Calculated properties

SiNiGe [#62] / DFT (r2SCAN) / unit-cell volume (12 atoms) 171.6 Å³ / volume per atom 14.30 Å³
GeSiCSn [Pmm2] / DFT-PBE / unit-cell volume 74.32 Å³ / number of atoms in the cell 4
Zn3CdO2Se2 [C2] / DFT-PBEsol / unit-cell volume 277.1 Å³ / number of formula units Z 2
NbCu [#166] / PET-OMat-S (machine-learned potential) / unit-cell volume (hexagonal axes, Z = 3) 93.85 Å³